Computed values

compound & space group & theory & remark & result \\
\hline
hexagonal YCuSi & P6$_{3}$/mmc, No. 194 & DFT (PBEsol) & - & cell volume (6 atoms) 108.1 Å³ \\
rhombohedral KCu$_{3}$O$_{2}$ & R$\bar{3}$m, No. 166 & DFT (PBE) & - & cell volume (hexagonal axes, Z = 3) 315.6 Å³ \\
orthorhombic MoGeO$_{4}$ & Cmmm, No. 65 & DFT (PBE) & not the ground state & cell volume 127.1 Å³; number of atoms in the cell 12 \\
Ag2InGaO4 & P-3m1 & r2SCAN meta-GGA & - & cell volume (8 atoms) 106.6 Å³; volume per atom 13.33 Å³ \\
rhombohedral Sc$_{4}$PdGa$_{2}$Al & R$\bar{3}$m, No. 166 & r2SCAN meta-GGA & - & cell volume (hexagonal axes, 24 atoms) 449.0 Å³ \\
rhombohedral ordered Cd$_{0.4}$Zn$_{0.6}$S$_{0.8}$Se$_{0.2}$ & R3m, No. 160 & r2SCAN meta-GGA & - & cell volume (hexagonal axes) 673.1 Å³; number of atoms in the cell 30 \\
tetragonal Ta$_{2}$Si & I4/mcm, No. 140 & MACE-MPA-0 (machine-learned potential) & - & cell volume (Z = 4) 194.4 Å³ \\
anatase TiO$_{2}$ & - & CHGNet 0.3.0+D3(BJ) (machine-learned potential) & - & cell volume (12 atoms) 137.6 Å³ \\
monoclinic As$_{3}$SbSe$_{3}$Te$_{3}$ & Pm, No. 6 & PBE+D3(BJ) & - & cell volume (10 atoms) 258.5 Å³; volume per atom 25.85 Å³ \\
monoclinic ordered Zr$_{0.5}$Ti$_{0.5}$NbN$_{2}$ & C2/m, No. 12 & DFT (PBE) & - & cell volume (16 atoms) 173.9 Å³ \\
triclinic ReFeNi$_{2}$ & P$\bar{1}$, No. 2 & r2SCAN meta-GGA & - & cell volume 951.2 Å³; number of formula units Z 20; volume per atom 11.89 Å³ \\
tetragonal Cs$_{2}$SnBrF$_{5}$ & I4mm, No. 107 & r2SCAN+rVV10 & - & cell volume (18 atoms) 401.8 Å³; volume per atom 22.32 Å³ \\
tetragonal ScMnPt$_{2}$ & P4/mmm, No. 123 & r2SCAN meta-GGA & - & cell volume (4 atoms) 63.76 Å³ \\
RbCuO & I4/mmm & HSE06 hybrid DFT & - & cell volume 536.2 Å³; number of formula units Z 8 \\
tetragonal Zn$_{2}$AsH & P4/mmm, No. 123 & DFT (PBE) & - & cell volume 59.34 Å³; number of formula units Z 1; volume per atom 14.83 Å³ \\
orthorhombic AcCuAs$_{2}$ & Imm2, No. 44 & r2SCAN+rVV10 & - & cell volume (Z = 4) 357.6 Å³ \\